DFT results

Within r2SCAN with HSE06's shift, amorphous P–Se (10 at.% P and 90 at.% Se) (remark: a learned potential made the glass; this method failed a lab check: Tauc gap, between like materials) is found to have a computed Tauc gap energy ET of 1.417 eV.
Within r2SCAN with HSE06's shift, amorphous Al0.7Ta0.3O1.8 (remark: a learned potential made the glass) is found to have a computed Tauc gap energy ET of 4.967 eV and an optical constant n at 633 nm of 1.844.
Within r2SCAN with HSE06's shift, amorphous Hf40Al31Ta29 oxide (remark: a learned potential made the glass) is found to have a computed Tauc gap energy ET of 5.165 eV and an optical constant n at 633 nm of 1.985.
Within r2SCAN with HSE06's shift, amorphous Si0.28Te0.72 (remark: a learned potential made the glass; this method failed a lab check: Tauc gap, between like materials) is found to have a computed Tauc gap energy ET of 1.26 eV.
amorphous In53Al30Ga11Si6 oxide was studied in r2SCAN with HSE06's shift (remark: a learned potential made the glass), where its computed Tauc gap energy ET equals 2.93 eV and its optical constant n at 633 nm equals 1.924.
Within r2SCAN with HSE06's shift, amorphous Ge0.15Sb0.12Te0.26Se0.47 (remark: a learned potential made the glass; this method failed a lab check: Tauc gap, between like materials) is found to have a computed Tauc gap energy ET of 1.114 eV.
amorphous Al58Si42 oxynitride with 35% N was studied in r2SCAN with HSE06's shift (remark: a learned potential made the glass), where its computed Tauc gap energy ET equals 5.12 eV and its optical constant n at 633 nm equals 1.778.
amorphous Nb39Ti36Ba25 oxide was studied in r2SCAN with HSE06's shift (remark: a learned potential made the glass), where its computed Tauc gap energy ET equals 4.243 eV and its optical constant n at 633 nm equals 2.137.
amorphous La0.47Hf0.3Al0.23O1.65 was studied in r2SCAN with HSE06's shift (remark: a learned potential made the glass), where its computed Tauc gap energy ET equals 5.560 eV and its optical constant n at 633 nm equals 1.990.
Within r2SCAN with HSE06's shift, amorphous Hf0.59La0.3Si0.11O1.85 (remark: a learned potential made the glass) is found to have a computed Tauc gap energy ET of 5.654 eV and an optical constant n at 633 nm of 1.985.
amorphous Si0.71K0.29O1.565 was studied in r2SCAN with HSE06's shift (remark: a learned potential made the glass), where its computed Tauc gap energy ET equals 6.127 eV and its optical constant n at 633 nm equals 1.468.
amorphous Al77Ba15B8 oxynitride with 35% N was studied in r2SCAN with HSE06's shift (remark: a learned potential made the glass), where its computed Tauc gap energy ET equals 4.416 eV and its optical constant n at 633 nm equals 1.834.